First-principles data

Q: What does r2SCAN+rVV10 give for LiVN2 (space group Fdd2, no. 43)?
A: The unit-cell volume (32 atoms) is 281.6 Å³.

Q: What does SevenNet-l3i5+D3(BJ) (machine-learned potential) give for Cs3TaO8 (space group I-42m, no. 121)?
A: The unit-cell volume is 464.2 Å³ and the number of atoms in the cell is 24.

Q: What does SevenNet-0 (machine-learned potential) give for Cu2Mg2CO (space group R3m, no. 160)?
A: The unit-cell volume (hexagonal axes) is 212.6 Å³ and the number of formula units Z is 3.

Q: What does r2SCAN meta-GGA give for HfCo2Cu (space group P4/mmm, no. 123)?
A: The unit-cell volume (Z = 1) is 51.28 Å³ and the volume per atom is 12.82 Å³.

Q: What does BEEF-vdW give for Te (space group P4_1, no. 76)?
A: The unit-cell volume (4 atoms) is 160.8 Å³.

Task: estimate the r2SCAN meta-GGA result for Mo3PtSe8 (space group R-3, no. 148).
Answer: unit-cell volume (hexagonal axes, Z = 3) 719.9 Å³

Q: What does DFT (PBEsol) give for AgAu2Ga (space group F-43m, no. 216)?
A: The unit-cell volume is 267.5 Å³ and the number of atoms in the cell is 16.

Q: What does r2SCAN meta-GGA give for Sr2CdO3 (space group P-3m1, no. 164)?
A: The unit-cell volume (Z = 1) is 94.20 Å³.

Task: estimate the rev-vdW-DF2 result for Hf2As3S (space group P4mm).
Answer: unit-cell volume (6 atoms) 112.0 Å³

Task: estimate the DFT-LDA result for PbCd4Se5 (space group Imm2, no. 44).
Answer: unit-cell volume 584.2 Å³ and number of atoms in the cell 20

Q: What does r2SCAN meta-GGA give for TiRu4Al3 (space group I4/mmm, no. 139)?
A: The unit-cell volume (Z = 2) is 216.8 Å³.

Q: What does r2SCAN meta-GGA give for AuCu3-type NpGa3?
A: The unit-cell volume is 77.40 Å³ and the number of atoms in the cell is 4.

Task: estimate the r2SCAN meta-GGA result for KMgSb (space group P4/nmm, no. 129).
Answer: unit-cell volume 191.8 Å³ and number of atoms in the cell 6

Task: estimate the r2SCAN meta-GGA result for Zn2SnSe4 (space group I-4, no. 82).
Answer: unit-cell volume (14 atoms) 359.0 Å³

Q: What does r2SCAN+rVV10 give for Sr2(O2)F2 (space group C2/m, no. 12)?
A: The unit-cell volume is 177.5 Å³, the number of atoms in the cell is 12 and the volume per atom is 14.79 Å³.

Task: estimate the PET-OMat-S (machine-learned potential) result for rock-salt LaSb.
Answer: unit-cell volume 280.9 Å³, number of formula units Z 4 and volume per atom 35.11 Å³

Task: estimate the r2SCAN meta-GGA result for HfTi2PdNi3Sb4 (space group Pm, no. 6).
Answer: unit-cell volume 204.3 Å³ and number of formula units Z 1

Q: What does r2SCAN meta-GGA give for Mn4PbSb3 (space group P6_3/mmc, no. 194)?
A: The unit-cell volume is 352.6 Å³, the number of formula units Z is 2 and the volume per atom is 22.04 Å³.

Task: estimate the DFT (PBEsol) result for ordered Mg0.5Cd0.5O (space group Pm, no. 6).
Answer: unit-cell volume 167.7 Å³ and number of atoms in the cell 12

Q: What does r2SCAN+rVV10 give for LiAlSe2 (space group I-42d)?
A: The unit-cell volume (Z = 4) is 365.9 Å³ and the volume per atom is 22.87 Å³.

Q: What does r2SCAN meta-GGA give for Lu2NH2 (space group P-3m1)?
A: The unit-cell volume is 56.75 Å³, the number of formula units Z is 1 and the volume per atom is 11.35 Å³.

Q: What does r2SCAN+rVV10 give for InGaSe2 (space group P6_3mc, no. 186)?
A: The unit-cell volume is 215.7 Å³, the number of formula units Z is 2 and the volume per atom is 26.97 Å³.

Q: What does DFT (PBEsol) give for Li2Se2BiPS2 (space group Pm)?
A: The unit-cell volume (Z = 3) is 517.8 Å³.

Q: What does SOGGA give for Ta2Pt (space group I4/mcm, no. 140)?
A: The unit-cell volume is 206.1 Å³ and the number of formula units Z is 4.